Simulation summary

orthorhombic AgPtIr2W4 (space group Pmm2) by SG4 => conventional cell volume (Z = 1) 120.2 Å³